Computed values

Task: estimate the HISS result for Zr2N2Se (P63/mmc).
Answer: minimum optical phonon frequency ω_min at the Γ point (imaginary modes negative) 73.78 cm^-1